Calculated properties

Formula, Space group, Case, Functional, Remark, Result
NaBa3NbO6, R-3c, -, DFT-r2SCAN, -, calculated electronic band gap 3.63 eV
Sc₅Ga, Cmmm, -, DFT-r2SCAN, "metallic, and in good metals electrons carry most of the heat", "ratio of bulk to shear moduli (K/G) 1.53; longitudinal acoustic velocity 5.70 km/s; speed of sound (transverse waves) 3.37 km/s; mean acoustic wave velocity 3.73 km/s; characteristic Debye temperature Θ 394 K; κ_L,min 0.87 W m-1 K-1"
Zn₂In₃, P6₃/mmc, -, DFT-r2SCAN, -, absorptive part of the interband relative permittivity at 0.5 eV 154; absorptive part of the interband relative permittivity at 0.75 eV 91; absorptive part of the interband relative permittivity at 1 eV 77; absorptive part of the interband relative permittivity at 1.25 eV 68; absorptive part of the interband relative permittivity at 1.5 eV 48; absorptive part of the interband relative permittivity at 2 eV 21
ScNiAu₂, I4̄m2, -, DFT-r2SCAN, -, "ħω_p (intraband, unscreened) 4.43 eV; lowest bare plasma energy over all polarisations 4.23 eV; lowest plasmon excitation energy 10.46 eV; fraction of incident sunlight absorbed by an opaque specimen 46 %; VLT (10 nm film) 18 %; width of the photon-energy range with hyperbolic dispersion 0.00 eV"
Fe₂Ni₅Pt₂, C2/m, -, DFT-r2SCAN, -, formation energy -0.09 eV per atom
Heusler Pd2HfSn, Fm-3m, -, DFT-r2SCAN, -, ω_p 4.36 eV; root mean square (RMS) electron velocity on the Fermi surface 5.95 ×10⁵ m/s; product of resistivity and mean free path 15.6 ×10⁻¹⁶ Ω m²
GaGeP, P3m1, (11-20) surface, DFT-r2SCAN, -, surface ionization energy 5.08 eV
NdS₂, P4/nmm, -, DFT-r2SCAN, -, "ħω_p (intraband, unscreened) 5.08 eV; lowest bare plasma energy over all polarisations 0.23 eV; lowest plasmon excitation energy 2.39 eV; spectral width of the transmission window above the plasmon 0.00 eV; fraction of incident sunlight absorbed by an opaque specimen 49 %"
NiCuSb2, P-3m1, -, DFT-PBEsol, -, formation energy -0.18 eV per atom
CsAgPu2S4, Cmcm, -, DFT-HSE06, -, calculated electronic band gap 1.24 eV
Cu₃NbTe₃S, R3m, hole carriers, HSE06+SOC, -, maximum power factor divided by relaxation time at 300 K 4.4 ×10¹⁰ W/(m K² s); maximum power factor divided by relaxation time at 600 K 14 ×10¹⁰ W/(m K² s); maximum power factor divided by relaxation time at 900 K 25 ×10¹⁰ W/(m K² s)
CdMnPoO₆, P3̄1c, -, DFT-r2SCAN, -, average electron effective mass 0.57 m_e